Simulation summary

Experiment gives KAgF4 (KBrF4 type, I4/mcm) a density of 3.81 g/cm³ (powder, X-ray density). Calculations on orthorhombic potassium tetrafluoroargentate (space group Cmcm) with DFT-HSE06 yield a calculated direct band gap of 4.22 eV, a crystallographic density Dx of 3.40 g/cm^3 and an E_compound − E_competing phases of 16 meV atom⁻¹.
With DFT-HSE06, we obtain for orthorhombic MgZn2N2 (magnesium zinc nitride) (space group Ibca) a calculated direct band gap of 1.49 eV.
With DFT-HSE06, we obtain for orthorhombic SbAsS3 (space group Pnma) a calculated direct band gap of 2.02 eV.
With DFT-r2SCAN, we obtain for triclinic Sn2GeOsS4 (space group P1) a calculated direct band gap of 1.51 eV.
Calculations on orthorhombic VSnMgO3F3 (space group Pca2_1) with DFT-HSE06 yield a calculated direct band gap of 3.03 eV.
With DFT-HSE06, we obtain for monoclinic CsRbNpS3 (cesium rubidium neptunium sulfide) (space group C2/c) a calculated direct band gap of 2.23 eV.
With DFT-HSE06, we obtain for hexagonal AmO3H3 (space group P6_3/m) a calculated direct band gap of 3.33 eV.
With HSEsol, we obtain for trigonal CsRb5Te3 (cesium rubidium telluride) (space group P3m1) a calculated direct band gap of 2.79 eV, a calculated Eg^SOC of 2.41 eV, a crystallographic density Dx of 3.39 g/cm^3 and an E_compound − E_competing phases of 7 meV atom⁻¹.
Calculations on CdSn3I6Br2 (space group C2/m) with r2SCAN+rVV10 yield a calculated direct band gap of 1.87 eV and a calculated Eg^SOC of 1.50 eV.
In experiments on InSe (hexagonal layered), the smallest direct gap is 1.4 eV. In experiments on InSe (γ, R3m), the band gap is 1.29 eV. Calculations on InSe (space group I4/mcm) with DFT-HSE06 yield a calculated direct band gap of 0.25 eV, a calculated Eg^SOC of 0.23 eV and a calculated lowest direct bandgap including spin-orbit interaction of 0.23 eV.
With DFT-HSE06, we obtain for rhombohedral CdLiTeI (space group R3m) a calculated direct band gap of 2.31 eV, a calculated Eg^SOC of 2.03 eV and a calculated lowest direct bandgap including spin-orbit interaction of 2.03 eV.
With r2SCAN+rVV10, we obtain for trigonal ScTlGeBr6 (space group P312) a calculated direct band gap of 2.83 eV and a calculated Eg^SOC of 2.65 eV.